DFT results

We ran r²SCAN on Rh3Sb (#194) and found that its energy above hull (E_hull) is 61 meV per atom, its crystal binding energy relative to isolated atoms is 4.94 eV atom⁻¹, its density of states at the Fermi level is 0.71 per eV per atom, its Sommerfeld parameter γ from the bare DOS at EF is 6.72 mJ/(mol K²), its D_calc is 11.8 g/cc and its spin-orbit-corrected formation energy per atom is -0.213 eV atom⁻¹.

When Sc6MoAs2 (#189) is calculated with r²SCAN, the energy above hull (E_hull) is 0.0 meV per atom, the crystal binding energy relative to isolated atoms is 4.69 eV atom⁻¹, the density of states at the Fermi level is 0.47 per eV per atom, the Sommerfeld parameter γ from the bare DOS at EF is 9.99 mJ/(mol K²) and the D_calc is 4.61 g/cc.

We ran PBEsol+DMFT on ScRhCuSi2 (#22) and found that its γel is 7.730 mJ/(mol K²).

We ran r²SCAN on SrRhAlSi2 (I-4m2) and found that its energy above hull (E_hull) is 63 meV per atom, its crystal binding energy relative to isolated atoms is 4.69 eV atom⁻¹, its density of states at the Fermi level is 0.27 per eV per atom, its Sommerfeld parameter γ from the bare DOS at EF is 3.15 mJ/(mol K²) and its D_calc is 5.02 g/cc.

When RhGa2 (#123) is calculated with PBEsol+DMFT, the γel is 3.279 mJ/(mol K²).

When Co4Al3Ni (#71) (on the lattice of Co4Pt3Ni) is calculated with PBEsol+DMFT, the γel is 63.296 mJ/(mol K²).

We ran r²SCAN on Ti5Sn3Si (#193) and found that its energy above hull (E_hull) is 0.0 meV per atom, its crystal binding energy relative to isolated atoms is 4.74 eV atom⁻¹, its density of states at the Fermi level is 0.65 per eV per atom, its Sommerfeld parameter γ from the bare DOS at EF is 13.77 mJ/(mol K²), its D_calc is 6.45 g/cc and its spin-orbit-corrected formation energy per atom is -0.537 eV atom⁻¹.

We ran PBEsol+DMFT on Sr2Cu3O5 (Cmmm) and found that its γel is 10.53 mJ/(mol K²).